Formula & Space group & System & Method & Remark & Result \\
\hline
amorphous HfO2 & - & iron in an interstitial position, mean across sites & hybrid DFT (HSE06) & this method failed its lab check; a learned potential made the glass & (4+/3+) charge transition level below the CBM 5.15 eV; (3+/2+) charge transition level above the VBM 1.94 eV; (3+/2+) charge transition level below the CBM 3.71 eV; (2+/+) charge transition level above the VBM 3.98 eV; (2+/+) charge transition level below the CBM 1.68 eV \\
RbZn(HSeO3)2Cl & P2/c & interstitial O & r²SCAN with HSE06 band edges & - & (2+/+) charge transition level below the CBM 5.14 eV; (+/0) charge transition level above the VBM 1.08 eV; (+/0) charge transition level below the CBM 4.82 eV; (-/2-) charge transition level above the VBM 3.38 eV; (-/2-) charge transition level below the CBM 2.53 eV \\
MgCdO2 & Cm & Fe on Mg's site, site 2a at 0.26 0 0.76 & r²SCAN with HSE06 band edges & further charges may be stable; Its formation energy is below zero at every Fermi level, so either the crystal takes up this defect in bulk, or a competing phase that would limit it isn't listed & (2+/+) charge transition level below the CBM 2.38 eV \\